Simulation summary

rhombohedral SrAg₃Se₃ (#148); r2SCAN+rVV10; mean Bader basin volume (Ag) 21.0 Å³; mean Bader basin volume (Sr) 18.8 Å³; mean Bader basin volume (Se) 30.9 Å³
monoclinic Tl₅Ag₃(P₂S₆)₂ (#15); r2SCAN+rVV10; mean Bader basin volume (Tl) 29.7 Å³; mean Bader basin volume (Ag) 20.4 Å³; mean Bader basin volume (P) 11.0 Å³; mean Bader basin volume (S) 26.6 Å³